DFT results

According to r2SCAN+rVV10, monoclinic SnMo2O8 (space group C2, monoclinic) (temperature: 300) has a lattice thermal conductivity κL in the c direction at 300 K from the phonon BTE with the r2SCAN functional of 1.12 W/(m·K).

According to r2SCAN+rVV10, tetragonal ordered Ga0.5Al0.5Sb (space group I-42d, tetragonal) (temperature: 300) has a lattice thermal conductivity κL in the c direction at 300 K from the phonon BTE with the r2SCAN functional of 40.07 W/(m·K).

According to DFT (r2SCAN), monoclinic Cu2CdSiSeS3 (space group Cm, monoclinic) (temperature: 300) has a lattice thermal conductivity κL in the c direction at 300 K from the phonon BTE with the r2SCAN functional of 3.65 W/(m·K).

According to r2SCAN+rVV10, rhombohedral ordered Hg0.375Cd0.375Zn0.25S (space group R3m, rhombohedral) (temperature: 300) has a lattice thermal conductivity κL in the c direction at 300 K from the phonon BTE with the r2SCAN functional of 1.09 W/(m·K).

According to r2SCAN+rVV10, tetragonal CuHg2AlTe4 (space group I-4, tetragonal) (temperature: 300) has a lattice thermal conductivity κL in the c direction at 300 K from the phonon BTE with the r2SCAN functional of 1.25 W/(m·K).

According to DFT (r2SCAN), cubic ordered Ga0.75Al0.25N (space group P-43m, cubic) (temperature: 300) has a lattice thermal conductivity κL in the c direction at 300 K from the phonon BTE with the r2SCAN functional of 126.66 W/(m·K).

At the DFT (r2SCAN) level, orthorhombic RbBa2GaSe4 (space group Pnma, orthorhombic) (temperature: 300) shows a lattice thermal conductivity κL in the c direction at 300 K from the phonon BTE with the r2SCAN functional of 0.40 W/(m·K).

At the DFT (r2SCAN) level, orthorhombic MgAl2Nb4O10 (space group Pnnm, orthorhombic) (temperature: 300) shows a lattice thermal conductivity κL in the c direction at 300 K from the phonon BTE with the r2SCAN functional of 56.83 W/(m·K) and a phonon thermal conductivity divided by linear expansion coefficient at 300 K from r2SCAN of 7.17 MW/m.

According to DFT (r2SCAN), LuAgMgTe3 (space group R3m) (temperature: 300) has a lattice thermal conductivity κL in the c direction at 300 K from the phonon BTE with the r2SCAN functional of 0.81 W/(m·K).

At the DFT (r2SCAN) level, rhombohedral NaZn2ScO4 (space group R-3m, rhombohedral) (temperature: 300) shows a lattice thermal conductivity κL in the c direction at 300 K from the phonon BTE with the r2SCAN functional of 6.84 W/(m·K).

According to r2SCAN+rVV10, orthorhombic Cd2PI (space group Pna21, orthorhombic) (temperature: 300) has a lattice thermal conductivity κL in the c direction at 300 K from the phonon BTE with the r2SCAN functional of 0.63 W/(m·K).